First-principles data

With non-SCC DFTB (tight binding), we obtain for orthorhombic silicon dioxide (space group Pna2_1, #33) a volume of the conventional unit cell of 167.2 Å³ and a number of atoms in the cell of 12.
With r²SCAN, we obtain for hexagonal Pd3Pt3BBi2 (space group P-62m, #189) a volume of the conventional unit cell (Z = 1) of 149.8 Å³.